{"formula": "BaC6", "sg": "P63/mmc", "xc": "r²SCAN", "first-neighbor distance r(C–C) [Å]": 1.44, "first-neighbor distance r(Ba–C) [Å]": 3.02}
{"formula": "Ba2MgB2S6", "sg": "R-3m, No. 166", "xc": "r²SCAN", "first-neighbor distance r(B–S) [Å]": 1.82, "first-neighbor distance r(Mg–S) [Å]": 2.59, "first-neighbor distance r(Ba–S) [Å]": 3.30}
{"formula": "vanadium silicide (V3Si)", "sg": "I-42m, No. 121", "xc": "r²SCAN", "first-neighbor distance r(V–V) [Å]": 2.20, "first-neighbor distance r(V–Si) [Å]": 2.43}
{"formula": "rubidium strontium manganese bromide (Rb2SrMnBr6)", "sg": "Fm-3m, No. 225", "xc": "r2SCAN+U+rVV10", "first-neighbor distance r(Mn–Br) [Å]": 2.66, "first-neighbor distance r(Sr–Br) [Å]": 2.94, "first-neighbor distance r(Rb–Br) [Å]": 3.96}
{"formula": "lanthanum nickel copper arsenide (La2NiCu3As4)", "sg": "P-4m2, No. 115", "xc": "r²SCAN", "first-neighbor distance r(Cu–As) [Å]": 2.41, "first-neighbor distance r(Ni–As) [Å]": 2.48, "first-neighbor distance r(La–Ni) [Å]": 3.18}
{"formula": "C8H24N2O4S", "sg": "P42/nmc, No. 137", "xc": "r2SCAN+rVV10", "first-neighbor distance r(C–H) [Å]": 1.09, "first-neighbor distance r(C–N) [Å]": 1.49, "first-neighbor distance r(O–S) [Å]": 1.49}
{"formula": "Ba2FeF6", "sg": "Cmce", "xc": "r2SCAN+U", "first-neighbor distance r(Fe–F) [Å]": 1.96, "first-neighbor distance r(Ba–F) [Å]": 2.65}
{"formula": "NaBaH", "sg": "P4/nmm", "xc": "r2SCAN+rVV10", "first-neighbor distance r(Ba–H) [Å]": 2.64, "first-neighbor distance r(Na–Na) [Å]": 3.58}
{"formula": "strontium lanthanum niobium nitride (Sr2LaNbN4)", "sg": "Pmn21, No. 31", "xc": "r²SCAN", "first-neighbor distance r(Nb–N) [Å]": 1.92, "first-neighbor distance r(La–N) [Å]": 2.30, "first-neighbor distance r(Sr–N) [Å]": 2.42}
{"formula": "NdCo2Si2", "sg": "I4/mmm", "xc": "r²SCAN", "first-neighbor distance r(Co–Si) [Å]": 2.27, "first-neighbor distance r(Nd–Si) [Å]": 3.08}
{"formula": "TaMn2Ni9", "sg": "P4/mmm", "xc": "r²SCAN", "first-neighbor distance r(Mn–Ni) [Å]": 2.49, "first-neighbor distance r(Ni–Ni) [Å]": 2.51, "first-neighbor distance r(Ta–Ni) [Å]": 2.54}
{"formula": "Sb8S3", "sg": "R-3m, No. 166", "xc": "r2SCAN+rVV10", "first-neighbor distance r(Sb–S) [Å]": 2.73, "first-neighbor distance r(Sb–Sb) [Å]": 2.87}
{"formula": "FrNa2P", "sg": "Pmmn", "xc": "r2SCAN+rVV10", "first-neighbor distance r(Na–P) [Å]": 2.90, "first-neighbor distance r(Fr–Na) [Å]": 3.78}
{"formula": "cesium praseodymium promethium selenide (Cs3Pr2PmSe6)", "sg": "C2/m, No. 12", "xc": "r2SCAN+rVV10", "first-neighbor distance r(Pm–Se) [Å]": 2.97, "first-neighbor distance r(Pr–Se) [Å]": 3.00, "first-neighbor distance r(Cs–Se) [Å]": 3.58}
{"formula": "silver copper fluoride (Ag3CuF7)", "sg": "Cc, No. 9", "xc": "r2SCAN+U", "first-neighbor distance r(Cu–F) [Å]": 1.90, "first-neighbor distance r(Ag–F) [Å]": 2.08}
{"formula": "Rb2BeGeBr6", "sg": "R3, No. 146", "xc": "r2SCAN+rVV10", "first-neighbor distance r(Be–Br) [Å]": 2.08, "first-neighbor distance r(Ge–Br) [Å]": 2.50, "first-neighbor distance r(Rb–Br) [Å]": 3.56}
{"formula": "Au5GeBi2", "sg": "Cm, No. 8", "xc": "r²SCAN", "first-neighbor distance r(Au–Ge) [Å]": 2.57, "first-neighbor distance r(Au–Bi) [Å]": 2.98}
{"formula": "SbP4O12", "sg": "C2/c", "xc": "r²SCAN", "first-neighbor distance r(P–O) [Å]": 1.44, "first-neighbor distance r(Sb–O) [Å]": 2.10}
{"formula": "Zr2ZnIn5 intermetallic", "sg": "Pbam, No. 55", "xc": "r²SCAN", "first-neighbor distance r(Zn–In) [Å]": 3.04, "first-neighbor distance r(Zr–In) [Å]": 3.04}
{"formula": "gold tin antimonide (Au3Sn5Sb)", "sg": "P2/m, No. 10", "xc": "r²SCAN", "first-neighbor distance r(Au–Sb) [Å]": 2.73, "first-neighbor distance r(Au–Sn) [Å]": 2.73}
{"formula": "potassium copper phosphide (K2CuP)", "sg": "Cmcm, No. 63", "xc": "r2SCAN+rVV10", "first-neighbor distance r(Cu–P) [Å]": 2.22, "first-neighbor distance r(K–K) [Å]": 3.29}
{"formula": "Ba2Mg3Zn4 intermetallic", "sg": "Cmce, No. 64", "xc": "r²SCAN", "first-neighbor distance r(Mg–Zn) [Å]": 2.76, "first-neighbor distance r(Ba–Zn) [Å]": 3.27}
{"formula": "BaCu5AgP2", "sg": "P4/mmm", "xc": "r²SCAN", "first-neighbor distance r(Cu–P) [Å]": 2.28, "first-neighbor distance r(Cu–Ag) [Å]": 2.62, "first-neighbor distance r(Ba–P) [Å]": 3.46}
{"formula": "Ba2CdTe2F2", "sg": "P-4m2, No. 115", "xc": "r2SCAN+rVV10", "first-neighbor distance r(Ba–F) [Å]": 2.65, "first-neighbor distance r(Cd–Te) [Å]": 2.84}
{"formula": "magnesium platinum silicide (Mg2PtSi2)", "sg": "P4/mbm, No. 127", "xc": "r²SCAN", "first-neighbor distance r(Si–Si) [Å]": 2.35, "first-neighbor distance r(Pt–Si) [Å]": 2.42, "first-neighbor distance r(Mg–Si) [Å]": 2.74}
{"formula": "Tl4SClF", "sg": "P21/m, No. 11", "xc": "r2SCAN+rVV10", "first-neighbor distance r(Tl–F) [Å]": 2.47, "first-neighbor distance r(Tl–S) [Å]": 2.82, "first-neighbor distance r(Tl–Cl) [Å]": 3.15}
{"formula": "strontium palladium silicide (Sr3Pd20Si6)", "sg": "Fm-3m, No. 225", "xc": "r²SCAN", "first-neighbor distance r(Pd–Si) [Å]": 2.44, "first-neighbor distance r(Sr–Pd) [Å]": 2.93}
{"formula": "magnesium silver aluminum germanide (Mg3AgAl3Ge2)", "sg": "P-62m, No. 189", "xc": "r²SCAN", "first-neighbor distance r(Al–Ge) [Å]": 2.59, "first-neighbor distance r(Ag–Al) [Å]": 2.66, "first-neighbor distance r(Mg–Ag) [Å]": 2.78}
{"formula": "Y4Sc2C3S3", "sg": "C2/c, No. 15", "xc": "r²SCAN", "first-neighbor distance r(Sc–C) [Å]": 2.35, "first-neighbor distance r(Y–C) [Å]": 2.48, "first-neighbor distance r(Sc–S) [Å]": 2.77}
{"formula": "copper ruthenium bromide (Cu5RuBr12)", "sg": "C2/m, No. 12", "xc": "r2SCAN+U+rVV10", "first-neighbor distance r(Cu–Br) [Å]": 2.45, "first-neighbor distance r(Ru–Br) [Å]": 2.50}
{"formula": "Cs2NaAu3(CN)6", "sg": "P63/mmc", "xc": "r²SCAN", "first-neighbor distance r(C–N) [Å]": 1.16, "first-neighbor distance r(Au–C) [Å]": 1.97, "first-neighbor distance r(Na–N) [Å]": 2.46, "first-neighbor distance r(Cs–N) [Å]": 3.26}
{"formula": "Tl2(HF2)F", "sg": "Immm, No. 71", "xc": "r2SCAN+rVV10", "first-neighbor distance r(H–F) [Å]": 1.14, "first-neighbor distance r(Tl–F) [Å]": 2.50}